First-principles data

HSE06 hybrid DFT run on cubic Sn2Ag3Ge3P6 [I-43m], C incorporated on the P sublattice finished: transition level ε(0/-) measured from the VBM = 0.02 eV, transition level ε(0/-) measured down from the CBM = 0.48 eV
DFT (PBEsol) run on trigonal Al6Cu2CoIr [P3m1] finished: volume per atom = 15 Å³/atom
r2SCAN meta-GGA run on cubic RhCs3H6 [Fm-3m] finished: average net Bader charge per Cs atom = 0.79 e, average net Bader charge per Rh atom = 0.19 e, average net Bader charge per H atom = -0.43 e
r2SCAN+rVV10 and r2SCAN run on C12H18BaN8O10 [C2] finished: ν of the strongest IR band = 2659 cm^-1, IR intensity of the most intense mode = 2985 km/mol, infrared intensity sum = 22391 km/mol, highest polar longitudinal optical phonon frequency = 3498 cm^-1